Calculated properties

crystal, space group, theory, result, measured
ordered AgGa2.5Al2.5, C2/m, r²SCAN, unscreened free-electron (Drude) plasma energy 7.16 eV; lowest principal unscreened plasma frequency 5.51 eV; first (lowest) plasmon energy 13.71 eV; plasmonic figure of merit −ε′/ε″ at 633 nm 1.5; α_s (opaque sample) 15 %; visible light transmittance of a 10 nm film 11 %, -
RhCo2Zr6, Immm, r²SCAN, unscreened free-electron (Drude) plasma energy 2.04 eV; lowest principal unscreened plasma frequency 1.78 eV; first (lowest) plasmon energy 16.62 eV; plasmonic figure of merit −ε′/ε″ at 633 nm 0.01; α_s (opaque sample) 40 %; visible light transmittance of a 10 nm film 18 %, -
AgDySb2, P4/nmm, r²SCAN, unscreened free-electron (Drude) plasma energy 4.63 eV; lowest principal unscreened plasma frequency 2.00 eV; first (lowest) plasmon energy 15.04 eV; α_s (opaque sample) 46 %; visible light transmittance of a 10 nm film 28 %; bandwidth of hyperbolic dispersion 0.48 eV, -
PtMg2Ge2, C2/m, r²SCAN, unscreened free-electron (Drude) plasma energy 4.71 eV; lowest principal unscreened plasma frequency 3.32 eV; first (lowest) plasmon energy 16.10 eV; α_s (opaque sample) 44 %; visible light transmittance of a 10 nm film 24 %; bandwidth of hyperbolic dispersion 0.00 eV, -
Pd2MgSi, Pnma, r²SCAN, unscreened free-electron (Drude) plasma energy 4.22 eV; lowest principal unscreened plasma frequency 4.13 eV; first (lowest) plasmon energy 16.92 eV; plasmonic figure of merit −ε′/ε″ at 633 nm 0.26; α_s (opaque sample) 41 %; visible light transmittance of a 10 nm film 30 %, -
AlMo2V3, P4/mmm, r²SCAN, unscreened free-electron (Drude) plasma energy 2.78 eV; lowest principal unscreened plasma frequency 2.27 eV; first (lowest) plasmon energy 22.44 eV; plasmonic figure of merit −ε′/ε″ at 633 nm 0.09; α_s (opaque sample) 37 %; visible light transmittance of a 10 nm film 15 %, -
Pd2IrMg4, R-3m, r²SCAN, unscreened free-electron (Drude) plasma energy 4.89 eV; lowest principal unscreened plasma frequency 4.73 eV; first (lowest) plasmon energy 12.42 eV; plasmonic figure of merit −ε′/ε″ at 633 nm 0.64; α_s (opaque sample) 34 %; visible light transmittance of a 10 nm film 30 %, -
Ru4ZrSc3, R-3m, r²SCAN, unscreened free-electron (Drude) plasma energy 6.18 eV; lowest principal unscreened plasma frequency 6.12 eV; first (lowest) plasmon energy 11.46 eV; α_s (opaque sample) 42 %; visible light transmittance of a 10 nm film 27 %; bandwidth of hyperbolic dispersion 0.00 eV, -
NbYB4, Immm, r²SCAN, unscreened free-electron (Drude) plasma energy 4.07 eV; first (lowest) plasmon energy 20.13 eV; α_s (opaque sample) 45 %; visible light transmittance of a 10 nm film 26 %; bandwidth of hyperbolic dispersion 0.00 eV; absorptive part ε_2 of the interband dielectric function averaged from 800 to 2500 nm 35, -
bcc elemental iron, -, r²SCAN, unscreened free-electron (Drude) plasma energy 6.99 eV; first (lowest) plasmon energy 6.95 eV; plasmonic figure of merit −ε′/ε″ at 633 nm 0.00; α_s (opaque sample) 40 %; visible light transmittance of a 10 nm film 26 %; absorptive part ε_2 of the interband dielectric function averaged from 800 to 2500 nm 9.8, "plasma energy = 3.94 eV (from infrared Drude fit, optical)"
LaPd2Al8, C2/m, r²SCAN, unscreened free-electron (Drude) plasma energy 4.08 eV; lowest principal unscreened plasma frequency 3.75 eV; first (lowest) plasmon energy 14.97 eV; plasmonic figure of merit −ε′/ε″ at 633 nm 0.12; α_s (opaque sample) 38 %; visible light transmittance of a 10 nm film 18 %, -
In2Nb5Ti4, C2/m, r²SCAN, unscreened free-electron (Drude) plasma energy 2.98 eV; lowest principal unscreened plasma frequency 2.13 eV; first (lowest) plasmon energy 18.35 eV; plasmonic figure of merit −ε′/ε″ at 633 nm 0.14; α_s (opaque sample) 38 %; visible light transmittance of a 10 nm film 20 %, -
Ga9Ir2Mg3, Immm, r²SCAN, unscreened free-electron (Drude) plasma energy 4.71 eV; lowest principal unscreened plasma frequency 3.18 eV; first (lowest) plasmon energy 15.18 eV; α_s (opaque sample) 38 %; visible light transmittance of a 10 nm film 17 %; bandwidth of hyperbolic dispersion 0.00 eV, -
AuTa4C2S, P-6m2, r²SCAN, unscreened free-electron (Drude) plasma energy 3.94 eV; lowest principal unscreened plasma frequency 2.71 eV; first (lowest) plasmon energy 20.64 eV; plasmonic figure of merit −ε′/ε″ at 633 nm 0.26; α_s (opaque sample) 39 %; visible light transmittance of a 10 nm film 25 %, -
IrRhNb6, Pm-3, r²SCAN, unscreened free-electron (Drude) plasma energy 3.94 eV; first (lowest) plasmon energy 14.11 eV; plasmonic figure of merit −ε′/ε″ at 633 nm 0.14; α_s (opaque sample) 33 %; visible light transmittance of a 10 nm film 11 %; absorptive part ε_2 of the interband dielectric function averaged from 800 to 2500 nm 67, -
inverse Heusler GaCrFe2, -, r²SCAN, unscreened free-electron (Drude) plasma energy 4.18 eV; first (lowest) plasmon energy 15.94 eV; plasmonic figure of merit −ε′/ε″ at 633 nm 0.10; α_s (opaque sample) 45 %; visible light transmittance of a 10 nm film 24 %; absorptive part ε_2 of the interband dielectric function averaged from 800 to 2500 nm 24, -
InAu2Sr5, I4/mcm, r²SCAN, unscreened free-electron (Drude) plasma energy 2.24 eV; lowest principal unscreened plasma frequency 2.01 eV; first (lowest) plasmon energy 3.31 eV; width Δ(ħω) of the transparency band above the plasmon 0.00 eV; plasmonic figure of merit −ε′/ε″ at 633 nm 0.56; α_s (opaque sample) 38 %, -
GaInCaBa, F-43m, r²SCAN, unscreened free-electron (Drude) plasma energy 3.86 eV; first (lowest) plasmon energy 9.95 eV; plasmonic figure of merit −ε′/ε″ at 633 nm 0.66; α_s (opaque sample) 33 %; visible light transmittance of a 10 nm film 33 %; absorptive part ε_2 of the interband dielectric function averaged from 800 to 2500 nm 28, -
CuPtSi, F-43m, r²SCAN, unscreened free-electron (Drude) plasma energy 8.59 eV; first (lowest) plasmon energy 20.51 eV; plasmonic figure of merit −ε′/ε″ at 633 nm 4.3; α_s (opaque sample) 18 %; visible light transmittance of a 10 nm film 51 %; absorptive part ε_2 of the interband dielectric function averaged from 800 to 2500 nm 26, -
ordered BaMg0.5Zn3.5, P-4m2, r²SCAN, unscreened free-electron (Drude) plasma energy 4.79 eV; lowest principal unscreened plasma frequency 4.15 eV; first (lowest) plasmon energy 10.16 eV; plasmonic figure of merit −ε′/ε″ at 633 nm 0.74; α_s (opaque sample) 32 %; visible light transmittance of a 10 nm film 33 %, -
CaPd10P3, Fm-3m, r²SCAN, unscreened free-electron (Drude) plasma energy 2.17 eV; first (lowest) plasmon energy 16.76 eV; plasmonic figure of merit −ε′/ε″ at 633 nm 0.33; α_s (opaque sample) 43 %; visible light transmittance of a 10 nm film 32 %; absorptive part ε_2 of the interband dielectric function averaged from 800 to 2500 nm 42, -
Pd3Rh2Ti3, P-62m, r²SCAN, unscreened free-electron (Drude) plasma energy 3.19 eV; lowest principal unscreened plasma frequency 2.33 eV; first (lowest) plasmon energy 10.77 eV; α_s (opaque sample) 41 %; visible light transmittance of a 10 nm film 21 %; bandwidth of hyperbolic dispersion 0.00 eV, -
Ag4Te2Se, C2/m, r²SCAN, unscreened free-electron (Drude) plasma energy 1.86 eV; lowest principal unscreened plasma frequency 1.08 eV; first (lowest) plasmon energy 11.87 eV; α_s (opaque sample) 62 %; visible light transmittance of a 10 nm film 43 %; bandwidth of hyperbolic dispersion 0.10 eV, -
ZnCu4Y2Si3, P-4m2, r²SCAN, unscreened free-electron (Drude) plasma energy 5.11 eV; lowest principal unscreened plasma frequency 4.68 eV; first (lowest) plasmon energy 15.39 eV; plasmonic figure of merit −ε′/ε″ at 633 nm 0.08; α_s (opaque sample) 42 %; visible light transmittance of a 10 nm film 37 %, -
AlRhZr4, I422, r²SCAN, unscreened free-electron (Drude) plasma energy 2.90 eV; lowest principal unscreened plasma frequency 2.12 eV; first (lowest) plasmon energy 16.82 eV; plasmonic figure of merit −ε′/ε″ at 633 nm 0.35; α_s (opaque sample) 36 %; visible light transmittance of a 10 nm film 25 %, -
Sr3Pd4As4, Pmmm, r²SCAN, unscreened free-electron (Drude) plasma energy 3.30 eV; lowest principal unscreened plasma frequency 2.69 eV; first (lowest) plasmon energy 13.73 eV; α_s (opaque sample) 55 %; visible light transmittance of a 10 nm film 44 %; bandwidth of hyperbolic dispersion 0.00 eV, -
BiCu3Pd4, P4/mmm, r²SCAN, unscreened free-electron (Drude) plasma energy 4.53 eV; lowest principal unscreened plasma frequency 4.15 eV; plasmonic figure of merit −ε′/ε″ at 633 nm 0.41; α_s (opaque sample) 35 %; visible light transmittance of a 10 nm film 25 %; bandwidth of hyperbolic dispersion 0.00 eV, -
GaAuZr4, P4/mcc, r²SCAN, unscreened free-electron (Drude) plasma energy 2.98 eV; lowest principal unscreened plasma frequency 2.40 eV; first (lowest) plasmon energy 15.72 eV; plasmonic figure of merit −ε′/ε″ at 633 nm 0.17; α_s (opaque sample) 39 %; visible light transmittance of a 10 nm film 26 %, -
Hf2MoSb, P4/mmm, r²SCAN, unscreened free-electron (Drude) plasma energy 4.46 eV; lowest principal unscreened plasma frequency 3.92 eV; first (lowest) plasmon energy 14.14 eV; α_s (opaque sample) 47 %; visible light transmittance of a 10 nm film 20 %; bandwidth of hyperbolic dispersion 0.00 eV, -
TaLaAsO, P4/nmm, r²SCAN, unscreened free-electron (Drude) plasma energy 3.09 eV; lowest principal unscreened plasma frequency 0.67 eV; first (lowest) plasmon energy 1.11 eV; width Δ(ħω) of the transparency band above the plasmon 0.00 eV; α_s (opaque sample) 64 %; visible light transmittance of a 10 nm film 44 %, -
InCu2Pt9, P4/mmm, r²SCAN, unscreened free-electron (Drude) plasma energy 4.83 eV; lowest principal unscreened plasma frequency 4.36 eV; plasmonic figure of merit −ε′/ε″ at 633 nm 0.69; α_s (opaque sample) 27 %; visible light transmittance of a 10 nm film 20 %; bandwidth of hyperbolic dispersion 0.00 eV, -
AgY4Se2S, P2/m, r²SCAN, unscreened free-electron (Drude) plasma energy 3.12 eV; lowest principal unscreened plasma frequency 2.76 eV; first (lowest) plasmon energy 12.81 eV; plasmonic figure of merit −ε′/ε″ at 633 nm 0.21; α_s (opaque sample) 50 %; visible light transmittance of a 10 nm film 46 %, -